Computed values

1. Bi2CoO6 (space group Pnnm): DFT-HSE06 computed band gap Eg 0.00 eV
2. BaMnS2 (space group P4/nmm): DFT-r2SCAN avg. spin mag. moment per Mn (own + induced) 4.79 Bohr magnetons
3. BaCu(PO4)F (space group P2_12_12_1): r²SCAN+U (remark: the magnetic order is undecided) magnetization M 0.12 Bohr magnetons per atom
4. Cs2AuCuTe2 (space group C2/m): PET-OMat-S+D3(BJ) (machine-learned potential) GH 4.00 GPa, modulus of elasticity (Hill average) 10.71 GPa, frequency of the highest optical mode at Γ in the computed cell 260.2 cm-1, Poisson's ratio (Hill) 0.339, polycrystalline longitudinal elastic wave velocity vl 1.778 km s⁻¹, polycrystalline transverse sound velocity 0.877 km s⁻¹
5. Sn3Sb2As (space group I4/mmm), (110) surface, 12.0 Å film: DFT-PBEsol computed band gap Eg 0.00 eV
6. ordered AlAs0.2Sb0.8 (space group R3m), 2 GPa: DFT-PBEsol (remark: without LO-TO splitting) top zone-centre optical mode 366 cm-1
7. Sr2RuCuO6 (space group I4/m): HISS magnetization M 0.28 Bohr magnetons per atom
8. MoSeTe (space group Cm), (100)-plane biaxial strain: -1%: r²SCAN+rVV10 (remark: doubtful) electron effective mass m* 0.59 m_e
9. BaSrCa2Te4 (space group P2/m): r²SCAN+rVV10 single-axis rms displacement u_rms (Ba, 298 K) 0.105 angstrom, single-axis rms displacement u_rms (Sr, 298 K) 0.111 angstrom, single-axis rms displacement u_rms (Ca, 298 K) 0.113 angstrom, single-axis rms displacement u_rms (Te, 298 K) 0.105 angstrom
10. UOS (uranium(IV) oxysulfide) (space group P4/nmm): DFT-r2SCAN small-sphere absorption in water over the 400–700 nm range 7.0 μm²/μm³, small-sphere absorption in water over the 700–1350 nm range 2.9 μm²/μm³
11. HfSe3 (hafnium triselenide) (space group P2_1/m): r²SCAN+rVV10 formation energy -1.17 eV per atom
12. MnIr3 (space group I4/mmm): DFT-r2SCAN bulk modulus B 289 GPa
13. tetragonal zirconia(101)/trigonal platinum disulfide (0001) junction: r²SCAN+rVV10 with HSE06 band edges Ev(ZrO2) - Ev(PtS2) -1.94 eV, Ec(ZrO2) - Ec(PtS2) 2.55 eV
14. BaSr2In4 (space group Immm): DFT-r2SCAN (remark: metallic, and in good metals electrons carry most of the heat) Pugh ratio (K/G) 1.46, longitudinal wave speed cL 3.25 km s⁻¹, S-wave velocity VS 1.95 km s⁻¹, average elastic wave velocity vm 2.15 km s⁻¹, θ_Debye 196 K, κ_min 0.37 W/(m K)
15. C6H2Cl3OTl (space group C2/c), (10-1)-oriented surface, H termination above Cl: r²SCAN+rVV10 specific surface energy 0.12 J m⁻²
16. Cu2Fe3P6TeO24 (space group P1): r²SCAN+U EFG Vzz (Te) -2.67 ×10²¹ V/m², electric field gradient asymmetry η at the tellurium nucleus 0.85
17. La2GaSi2 (space group P4/mbm): DFT-PBEsol GH 40.67 GPa, modulus of elasticity (Hill average) 100.9 GPa, second-order elastic constant C11 76.96 GPa, second-order elastic constant C12 43.13 GPa, second-order elastic constant C13 60.63 GPa, second-order elastic constant C33 145.5 GPa
18. Y4C2P (space group Cmcm): DFT-r2SCAN fractional change in magnetic moment per fractional change in volume -0.19, modulus of hydrostatic compression 99.5 GPa
19. ordered Hg0.5Cd0.5Te (space group Cm): r²SCAN+rVV10 shifted to the HSE06 gap computed energy difference ΔE (absorption onset minus band gap) 0.06 eV, direct optical absorption onset E_onset at 10 μm⁻¹ 2.29 eV, coefficient of direct absorption for 589 nm light 8.6 per μm, ideal solar conversion efficiency of a 0.5 micron thick PV cell without phonon-assisted absorption 22.6 %
20. SrHgSn2 (space group Cmcm): DFT-r2SCAN computed band gap Eg 0.00 eV
21. Ta2GeC (space group R3m): DFT-r2SCAN reflectivity (450 nm) 46 %, reflectivity (550 nm) 49 %, reflectivity (633 nm) 55 %, reflectivity (650 nm) 56 %
22. CaBi2 (space group I4_1/amd): r²SCAN+rVV10 rigidity modulus 19.5 GPa, E 50.8 GPa, Poisson ratio (ν) 0.31, density 8.30 g cm⁻³, modulus of hydrostatic compression 42.4 GPa, universal elastic anisotropy index 0.62
23. NiAg4Sn (space group C2/m), on the lattice of PdAg4Sn: DFT-PBEsol frequency of the lowest Γ-point optical mode (negative values denote imaginary frequencies) 48.78 cm-1
24. Cr2W3O12 (space group R-3): r²SCAN+U mean Cr Bader volume 7.6 Å³, mean W Bader volume 11.9 Å³, mean O Bader volume 17.3 Å³
25. CdZnS2 (space group P-4m2): DFT-r2SCAN powder SHG coefficient 10.7 pm/V, maximum SHG coefficient d for parallel pump and harmonic polarizations 14.7 pm/V, Miller's delta 0.118 pm/V
26. Hf2Ti (space group Pnma): DFT-r2SCAN mean Hf Bader volume 22.1 Å³, mean Ti Bader volume 18.0 Å³
27. Cr(PO4)F (space group C2/c): r²SCAN+U rigidity modulus 38.3 GPa, E 99.7 GPa, Poisson ratio (ν) 0.30, density 3.37 g cm⁻³, modulus of hydrostatic compression 81.7 GPa, universal elastic anisotropy index 3.0
28. Au3Cr11O18 (space group P-1): r²SCAN+U magnetization M 0.00 Bohr magnetons per atom
29. Yb2CoRuO6 (space group P-1): r²SCAN+U magnetization M 0.10 Bohr magnetons per atom
30. Ni (nickel) (space group Fm-3m), H_{i} diffusion, fcc: DFT-r2SCAN ΔEm for 3D migration 0.40 eV
31. Cs2Pu2F7 (space group Cmmm): r²SCAN+U saturation magnetic polarisation Js 0.54 T, spin polarisation at the Fermi level 97 %
32. RbNaZn2P2 (space group P-3m1): r²SCAN+rVV10 harmonic average of the effective mass of holes over crystal directions 0.229 m_e